Calculated properties

CoIr2Pd in R-3m
functional: DFT-r2SCAN
g(E_F): 1.22 per eV per atom

ZnSO4·H2O in C2/c, (010) surface, ending in 2 O over 2 H, from the bulk band edges
functional: DFT-r2SCAN
surface electron affinity (EA): 3.26 eV

Ni2GeSe3 in Imm2
functional: DFT-r2SCAN
E_form: -0.21 eV atom⁻¹

Ag2HgMnCl6 in R3
functional: r²SCAN+U+rVV10
E_above_hull: 43 meV per atom
mass density: 4.93 g/cm3
DFT+SOC formation energy: -0.922 eV atom⁻¹

Ti3Rh12Sn in P4/mmm, no. 123
functional: DFT-r2SCAN
E_form: -0.58 eV atom⁻¹

Ta5Nb2Pt in C2/m
functional: DFT-r2SCAN
Ta–Nb nearest-neighbor distance: 2.79 Å
nearest-neighbour Ta–Ta distance: 2.82 Å
Ta–Pt nearest-neighbor distance: 2.84 Å

Hf2GeS4Se2 in Cm, -1% uniaxial strain along [010]
functional: rVV10
E_strain: 0.840 meV per atom
uniaxial stress σ (positive in tension): -1.136 GPa

cubic ZrRh3(110) on top of monoclinic dicopper tin trisulfide (010)
functional: r²SCAN+rVV10
smallest cross-interface atomic separation: 2.24 Å
interface dipole potential step ΔV: -0.51 eV